Simulation summary

formula, space group, theory, result
Ba4OF6, P63mc, DFT (r2SCAN), per-axis rms displacement of Ba atoms from equilibrium at 298 K 0.133 Å; per-axis rms displacement of O atoms from equilibrium at 298 K 0.125 Å; per-axis rms displacement of F atoms from equilibrium at 298 K 0.169 Å
C₂H₇ClN₄O₄S, P1̄, r²SCAN+rVV10, E_above_hull 502 meV/atom; cohesive energy 3.79 eV per atom; D_calc 1.88 g cm⁻³
BaY₂ZnO₅, Pnma, DFT (r2SCAN), compressive thermal stress along a per unit temperature rise in a fixed cell at 300 K 4.8 MPa/K; thermal pressure slope ∂Pth/∂T along b at 300 K 4.8 MPa/K; c-axis thermal pressure coefficient at 300 K 4.0 MPa/K
Ba₂GeTe₄, P2₁/m, DFT (PBEsol), hole effective mass mh* harmonically averaged over directions 0.212 m₀; maximum phonon frequency at Γ (simulation cell) 230.0 1/cm